First-principles data

With r²SCAN, we obtain for CsPN2 (Fd-3m, #227) a unit cell volume of 442.3 Å³, a number of formula units Z of 8 and a volume per atom of 13.82 Å³. With r²SCAN, we obtain for Sr2BiI (R-3m, #166) a unit cell volume (hexagonal axes, 12 atoms) of 496.4 Å³. With r2SCAN+rVV10, we obtain for SnSi2C3 (P3m1, #156) a unit cell volume (6 atoms) of 75.57 Å³. Calculations on TiCl2 (R3m, #160) with PET-OMat-S+D3(BJ) (machine-learned potential) yield a unit cell volume (hexagonal axes, 9 atoms) of 169.9 Å³. Calculations on RbPN2 (Fd-3m, #227) with DFT-LDA yield a unit cell volume of 408.8 Å³, a number of atoms in the cell of 32 and a volume per atom of 12.77 Å³. With GGA-PBEsol, we obtain for GaAlN2 (R-3m, #166) a unit cell volume (hexagonal axes) of 106.4 Å³ and a number of formula units Z of 3. With GGA-PBE, we obtain for BaAu2S2 (I41/amd) a unit cell volume (Z = 4) of 555.2 Å³. Calculations on rutile FeF2 with r2SCAN+U yield a unit cell volume (6 atoms) of 73.50 Å³. Calculations on type-I clathrate Ge19Sb4I4 with r2SCAN+rVV10 yield a unit cell volume of 1299 Å³, a number of formula units Z of 2 and a volume per atom of 24.05 Å³. Calculations on TlPO4 (Cmcm) with HSE yield a unit cell volume (24 atoms) of 317.8 Å³. With r²SCAN, we obtain for ScZrC (F-43m) a unit cell volume (Z = 16) of 836.2 Å³. Calculations on BiRuFe2O6 (R3, #146) with GGA-PBEsol (remark: doubtful) yield a unit cell volume (hexagonal axes) of 338.8 Å³ and a number of formula units Z of 3.